Simulation summary

ZnCr2F12 in P-1
functional: r²SCAN+U+rVV10
remark: without LO-TO splitting
highest zone-center phonon frequency: 774 cm-1